r2SCAN+U predicts that Ni₂O₃ (P2/m) has a largest atomic moment of 1.65 μB, a magnetisation of 0.00 T and a lead of parallel spins over the best other order of -62 meV per magnetic atom.

DFT-r2SCAN gives PdPt₃Sc₄O₁₄ (R3̄m) a density of 7.62 g/cm³, an energy above competing phases of -2 meV/atom and a cohesive energy of 5.63 eV/atom.

DFT-r2SCAN predicts that V₃CoRh₂ (Cmmm) has an elastic constant (C11) of 263 GPa, an elastic constant (C12) of 178 GPa, an elastic constant (C13) of 174 GPa, an elastic constant (C22) of 258 GPa, an elastic constant (C23) of 177 GPa and an elastic constant (C33) of 342 GPa.

rev-vdW-DF2 predicts that the (001) InSn surface (Pmmn) (t_film = 6.7 Å) has a density of states within about 0.2 eV of the Fermi level of 0.398 states/eV per atom.

r2SCAN+rVV10 gives CsRb(SH)₂ (Pm) an energy above hull of 33 meV/atom, a cohesive energy of 2.99 eV/atom and a density of 2.82 g/cm³.

DFT-r2SCAN gives Pd₈Cu₂Bi (C2/m) a plasma frequency of 3.68 eV, a rms Fermi velocity of 3.65 ×10⁵ m/s, a resistivity times mean free path of 16.0 ×10⁻¹⁶ Ω m², a lowest plasma frequency of 3.30 eV, a highest plasma frequency of 3.91 eV and a resistivity times mean free path along best axis of 15.0 ×10⁻¹⁶ Ω m².

DFT-PBEsol predicts that ThCr2Si2-type SrRh₂As₂ has a formation energy of -0.80 eV per atom.

DFT-HSE06 gives a substitutional nitrogen impurity at the oxygen site (N(O)) (site 4 of 7) in Mg₄Zn₃O₇ (Imm2) (14.3% N-doped) (remark: doubtful: a hybrid seldom loses a moment, so this one has probably kept a false state from its start) a computed widest gap near the Fermi level of 2.706 eV, a computed gap between filled and empty levels of 0.000 eV, a net spin moment of the cell of 0.000 μB and a largest spin moment on one atom of 0.000 μB.

DFT-PBEsol predicts that YZnNiPb₂ (I4̄m2) has a lowest optical phonon at the zone centre (negative if imaginary) of -61.62 cm⁻¹.

DFT-r2SCAN gives Li4US4 (C2/m) a distance to the next valence band of its spin of 0.47 eV.

DFT-r2SCAN gives triclinic CaGe₂O₅ a rms displacement at 298 K (Ca, a) of 0.075 Å, a rms displacement at 298 K (Ca, b) of 0.076 Å, a rms displacement at 298 K (Ca, c) of 0.102 Å, a rms displacement at 298 K (Ge, a) of 0.059 Å, a rms displacement at 298 K (Ge, b) of 0.057 Å and a rms displacement at 298 K (Ge, c) of 0.057 Å.

DFT-r2SCAN predicts that Sc₈Co₂In (C2/m) has a mean Bader charge (Sc) of 1.14 e, a mean Bader charge (Co) of -3.25 e and a mean Bader charge (In) of -2.61 e.

DFT-r2SCAN gives Mg₂NbIr₃ (Cmmm) (remark: metallic, and in good metals electrons carry most of the heat) a bulk over shear modulus of 2.07, a longitudinal sound speed of 4.87 km/s, a transverse sound speed of 2.64 km/s, a mean sound speed of 2.94 km/s, a Debye temperature of 353 K and a minimum lattice thermal conductivity of 0.92 W/(m K).

r2SCAN+rVV10 with HSE06 band edges predicts that a hydrogen interstitial (Hᵢ) in Mg₄TeSe₂S (P4̄m2) (defect formation energy minimized over growth conditions) has a formation energy with Fermi level at valence band top (charge +1) of 0.73 eV and a formation energy with Fermi level at valence band top (charge -1) of 3.07 eV.

r2SCAN+rVV10 gives C₂H₇CmO₈S (P1̄) a sizes of spin moments (with spin-orbit coupling, Cm) of 6.32 μB and a net spin moment (with spin-orbit coupling) of 6.84 μB per formula unit.

PET-OMATPES (a learned potential that was trained on r2SCAN), at its own relaxed structure and not DFT's gives Ni3P (I-4) a formation energy of -0.43 eV per atom. In the lab, it shows a formation enthalpy of -50.2 kcal/mol (298 K).

DFT-r2SCAN predicts that rhombohedral Cr₂Se₃ has a rms displacement along one axis at 298 K (Cr) of 0.079 Å and a rms displacement along one axis at 298 K (Se) of 0.082 Å.

DFT-r2SCAN predicts that LiVN₂ (Pna2₁) has a net magnetic moment of 0.00 μB per atom.

DFT-HSE06 gives the (112̄0) HfAuN surface (R3̄m) (t_film = 10.5 Å) a surface electron affinity of 3.66 eV.

DFT-HSE06 gives LiYOTe (P4/nmm) a computed band gap of 2.35 eV.

r2SCAN shifted to the HSE06 gap gives La₃PrZr₄O₁₄ (R3̄m) (remark: 4f levels left out) an onset of direct absorption at 1 per μm of 5.90 eV, a computed onset above band gap of 0.39 eV, an onset of direct absorption at 10 per μm of 6.39 eV, a direct absorption at 589 nm of 0.00 per μm and an efficiency of an ideal solar cell 0.5 μm thick by direct absorption of 0.0 %.

r2SCAN+rVV10 gives AgSbS (Pnma) (at 300 K) a lattice thermal conductivity of 0.56 W/(m K), an isotopically pure lattice thermal conductivity of 0.56 W/(m K), a lattice thermal conductivity in 100 nm grains of 0.52 W/(m K), a lattice thermal diffusivity of 0.38 mm²/s, an isochoric heat capacity of 1.47 MJ/(m³ K) and a heat capacity weighted anharmonic linewidth percent of frequency of 7.6.

DFT-r2SCAN predicts that Ta₂N (P3̄1m) has a vibrational free energy (50 K) of 55 meV/atom, a vibrational free energy (100 K) of 52 meV/atom, a vibrational free energy (200 K) of 39 meV/atom, a vibrational free energy (298 K) of 17 meV/atom, a vibrational free energy (600 K) of -87 meV/atom and a vibrational free energy (1000 K) of -283 meV/atom.

r2SCAN+rVV10 gives 1L-In2Se3-tet/1L-HfNCl a binding energy of 11.9 meV/Å², a spacing of 3.45 Å and an interface dipole of 0.0655 eV.